formula & space group & system & functional & unit-cell parameter a [Å] & length of lattice vector c [Å] & volumetric mass density [g/cm^3] & mean nearest-neighbour (NN) spacing [Å] & shortest Y nearest-neighbour distance [Å] & distance from Y to its farthest first-shell neighbor [Å] \\
\hline
Y2Ru3Cu & R-3m & +1.2% biaxial strain in the (0001) plane & r2SCAN meta-GGA & 5.313 & 12.92 & 8.587 & 2.794 & 3.094 & 3.271 \\